At the hybrid DFT (HSE06) level, La2Be2O5 (BEL) (C2/c) shows a computed minimum direct band gap of 5.77 eV, a bandgap calculated with spin–orbit coupling (SOC) of 5.75 eV, a volumetric mass density of 6.11 g/cm3 and an energy relative to competing phases of 27 meV per atom. Measurements on it find a density of 6.061 g/cm³ (monoclinic, single crystal, X-ray density, X-ray diffraction).
According to r²SCAN+rVV10, δ-Sb2Te (at 300 K) has a 100 × F_cubic/F_harmonic at classical thermal displacements of 19, a 4ph percentage of the scattering rate of heat-carrying modes of 15 and a percentage of lattice thermal conductivity from wave-like tunnelling of 7.
At the DFT (r2SCAN) level, C3Nb2Sn3Ti4 (C2/c) shows a main component Vzz of the EFG tensor at Nb of 3.12 ×10²¹ V/m², a Nb quadrupolar asymmetry parameter ηQ of 0.29, a Nb NQCC (absolute value) of 24.1 MHz and a Nb NQR frequency ν_NQR (highest line) of 4.00 MHz.
At the r²SCAN+SOC level, BiInNi2Zr2 (I-42d) (remark: The undoped crystal's own electrons and holes change the coefficient by 10 μV/K or more up to 10¹⁹ per cm³ at 600 K and up to 10²⁰ at 900 K, and the second set's often at heavier doping and lower temperature too. Those values, of which some even have their sign reversed, hang on the gap, and on giving electrons and holes the same relaxation time. HSE06 gives these bands a gap of 0.50 eV) shows a Sa (undoped, 300 K) of -230 μV K⁻¹, a Sa (undoped, 600 K) of -141 μV K⁻¹, a Sa (undoped, 900 K) of -137 μV K⁻¹, an undoped c-axis Seebeck coefficient at 300 K of -346 μV K⁻¹, an undoped c-axis Seebeck coefficient at 600 K of -241 μV K⁻¹ and an undoped c-axis Seebeck coefficient at 900 K of -213 μV K⁻¹.
At the DFT (r2SCAN) level, Ag2In3La3Pt (P-62m) shows a nearest-neighbour bond length d(Pt–In) of 2.88 Å, a nearest-neighbour bond length d(Ag–In) of 3.00 Å and a nearest-neighbour bond length d(La–Pt) of 3.11 Å.
At the r²SCAN+rVV10 with HSE06 band edges level, Ti on V's site in V2O5 (C2/m) shows an unpaired-spin count for q = +2 of 1, an unpaired-spin count for q = +1 of 0.00 and an unpaired-spin count for q = -1 of 0.00.
At the r²SCAN+rVV10 level, Mg3SnTe4 (P2/c) shows an electron effective mass of 0.29 m₀.
According to DFT (r2SCAN), the (10-11) face of BaHgSn (P63/mmc) (Ba-terminated, with Hg beneath and, on the other side, Hg-terminated, with Sn beneath) has an avg. surface energy γs of 0.66 J m⁻² and an average of the principal surface stresses (mean of both faces, tension positive) of 0.8 N/m.
At the DFT (r2SCAN) level, Fe2OS2Sr (Pmmn) shows a modulus of rigidity (G) of 32.0 GPa, a Young's modulus E of 81.5 GPa, a Poisson's ratio of 0.28, a volumetric mass density of 4.13 g/cm3, a bulk modulus (K) of 60.2 GPa and a universal anisotropy index (5G_V/GR + KV/KR − 6) of 0.10.
According to r²SCAN+U, the (110) face of MnO6PdPt2 (Cmmm) (remark: may be polar) has a surface energy of 1.5 J m⁻².
At the hybrid DFT (HSE06) level, a H_i-Mg_B pair in hexagonal boron nitride shows a total spin moment for q = +1 of 1 Bohr magnetons, a total spin moment for q = 0 of 0 Bohr magnetons and a total spin moment for q = -2 of 0 Bohr magnetons.
According to hybrid DFT (HSE06), AlGa2PSe3 (Cm) has a computed band-gap energy of 1.5 eV.
At the DFT (r2SCAN) level, AuNNp (P4/nmm) shows a Fermi-level DOS projected onto Au 5d orbitals (per eV per Au atom) of 0.027, a Fermi-level DOS projected onto Np 6d orbitals (per eV per Np atom) of 0.13, a Fermi-level DOS projected onto Np 5f orbitals (per eV per Np atom) of 0.99 and a Fermi-level DOS projected onto N 2p orbitals (per eV per N atom) of 0.044.
According to DFT-LDA, Y3ScC2Te2 (P3m1) (on the lattice of Y3ScC2Se2) has an average DOS within approximately ±0.2 eV of the Fermi level of 0.161 states/eV per atom.
According to DFT (r2SCAN), Hf5MnRu4 (P4/mmm) has a total magnetic moment per atom of 0.0 μB/atom.
At the r²SCAN+rVV10 level, C12H19BO4 (P-1) shows a 2p-projected electron count per O site in the occupied bands of 4.6 and a band center ε_2p − E_VBM of occupied O states of -4.96 eV.
At the r²SCAN shifted to the HSE06 gap level, Li2TlAsS4 (I-42m) shows a static refractive index n(0) of 2.36, a high-frequency dielectric constant ε∞ of 5.57, a n at 589 nm of 2.53, a birefringence in the long-wavelength limit of 0.054, a Δn at 589 nm of 0.067 and a lowest photon energy with direct absorption coefficient α_dir ≥ 1 μm⁻¹ of 2.46 eV.
According to r²SCAN+rVV10 with HSE06 band edges, P-6m2 GaSe(0001) on I-42d CuPN2(110) has a valence band step from the substrate to the film of 0.387 eV and a conduction band step from the substrate to the film of -1.12 eV.
At the DD-RSH-CAM level, Hg on Cd's site in HgCdS2 (Pmn21) shows a charge-state transition level (0/2+) referenced to the VBM of 0.21 eV and a charge-state transition level (0/2+) under the CBM of 1.39 eV.
At the DFT (r2SCAN) level, BaGe2Mg (Pnma) shows an absorption cross section per unit volume of a small sphere in water from 400 to 700 nm of 9.8 μm²/μm³ and an absorption cross section per unit volume of a small sphere in water from 700 to 1350 nm of 5.0 μm²/μm³.
According to r²SCAN+rVV10, C17H18O2 (P21) has a band gap pressure coefficient of -47.8 meV/GPa, a computed slope of Eg versus the natural logarithm of volume of 0.58 eV, a computed direct band gap deformation potential ∂Eg,dir/∂ln V of 0.51 eV and a bulk modulus (K) of 12.1 GPa.
At the r²SCAN+rVV10 level, CeClTe (P4/nmm) shows a total magnetic moment per atom of 0.0 μB/atom.
According to HISS+SOC, GaHf2N (R3m) (at 10 GPa) has an average DOS within approximately ±0.2 eV of the Fermi level of 0.271 states/eV per atom and a mean carrier speed at the Fermi energy of 6.345 10⁵ m/s.
According to SCAN, BaY2O4 (Pnma) has a total magnetic moment per atom of 0.0 μB/atom.
According to r²SCAN+SOC, hole-type charge carriers in BiSr2 (I4/mmm) (remark: The undoped crystal's own electrons and holes change the coefficient by 10 μV/K or more up to 10²⁰ per cm³ at 300 K, up to 10²¹ at 600 K and up to 10²¹ at 900 K, and the second set's often at heavier doping and lower temperature too. Those values, of which some even have their sign reversed, hang on the overlap, and on giving electrons and holes the same relaxation time. r2SCAN can close a real gap. HSE06 gives these bands no gap) has a S at carrier concentration 1e+19 cm⁻³ and T = 300 K of 11 μV K⁻¹, a S at carrier concentration 1e+20 cm⁻³ and T = 300 K of 25 μV K⁻¹ and a S at carrier concentration 1e+21 cm⁻³ and T = 300 K of 9 μV K⁻¹.
According to r²SCAN+rVV10, HfSi2 (010) on a rhombohedral LaAlO3 (01-12) substrate, coincidence cell 3 has a minimum interfacial distance of 1.96 Å.
At the r²SCAN+rVV10 level, borcarite (Ca4Mg[B4O6(OH)6](CO3)2) shows an energy above the convex hull of 32 meV per atom, a cohesive energy (E_coh) of 5.67 eV/atom and a volumetric mass density of 2.82 g/cm3. Experimentally, Ca4Mg[B4O6(OH)6](CO3)2 (C2/m) has a density of 2.77 g/cm³ (borcarite, measured specific gravity).
At the hybrid DFT (HSE06) level, Mg30NiNbO32 (P4/mmm) shows a size of the largest magnetic moment inside any nickel atomic sphere of 1.71 Bohr magnetons and a size of the largest magnetic moment inside any niobium atomic sphere of 1.44 Bohr magnetons.
At the DFT (r2SCAN) level, LaMnNSi (P4/nmm) (remark: metallic, and in good metals electrons carry most of the heat) shows a bulk modulus divided by modulus of rigidity of 1.49, a longitudinal wave speed cL of 5.77 km/s, a transverse sound velocity of 3.44 km/s, an average sound velocity of 3.80 km/s, a θ_Debye of 448 K and a κL,min of 1.1 W m⁻¹ K⁻¹.
At the DFT (r2SCAN) level, In3IrSc3Sn2 (P-62m) shows a plasma frequency of 2.67 eV, a root mean square (RMS) electron velocity on the Fermi surface of 4.48 ×10⁵ m/s, an electrical resistivity times electron MFP of 32.0 ×10⁻¹⁶ Ω m², a lowest free-carrier plasma energy of 2.64 eV, a largest intraband plasma frequency of 2.73 eV and a resistivity × MFP along the best axis of 26.3 ×10⁻¹⁶ Ω m².
At the DFT (r2SCAN) level, GaNZr3 (Cmcm) shows a relative increase in electrical resistivity with temperature at 300 K of 0.38 % per K, a specific electrical resistance at 77 K of 4.4 micro-ohm cm, a resistivity of a 8 nm nanowire along the most favorable of the three axes at 300 K of 24 micro-ohm cm, an electronic mean free path λ at T = 300 K weighted by contribution to the current of 4.7 nm, a τ_Drude (300 K) of 9.9 fs and a κe (Wiedemann–Franz, 300 K) of 22 W m⁻¹ K⁻¹.
At the DFT (r2SCAN) level, PdCuAu2 (P4/mmm) shows a DOS(EF) (with SOC) of 0.30 per eV per atom.